DFT results

r2SCAN run on ZnLi2Si in F-43m finished: unit cell volume = 216.2 Å³, number of atoms in the cell = 16, volume per atom = 13.51 Å³
HSE06 run on YOs2 in Fd-3m finished: unit-cell volume = 424.7 Å³, number of atoms in the cell = 24
PBE run on In in Im-3m finished: conventional cell volume (2 atoms) = 55.79 Å³
r2SCAN run on U3B2N2 in R-3m finished: unit cell volume (hexagonal axes, Z = 3) = 272.2 Å³